crystal  space group  method  result
SrCa2LaMnFeNb2O12  Cc  r2SCANh  unit-cell volume 1000 Å³; number of atoms in the cell 80; volume per atom 12.50 Å³
monoclinic Sc$_3$MoN$_4$  P2/c, No. 13  PBEsol  volume of the unit cell 169.2 Å³; number of formula units Z 2; volume per atom 10.58 Å³
hexagonal ThIr$_2$C  P6$_2$22, No. 180  r2SCAN  unit cell volume (Z = 3) 198.2 Å³; volume per atom 16.52 Å³
trigonal SnSi$_3$  P3m1, No. 156  PBEsol  volume of the conventional unit cell 93.06 Å³; number of formula units Z 1